Calculated properties

Q: What does r²SCAN+D3(BJ) give for Be2Si2AsP3 (C2) (remark: doubtful: it includes the strain energy of another functional's geometry)?
A: The mixing energy relative to BeSiP2 and BeSiAs2 in the I-42d structure is 4.027 meV/atom.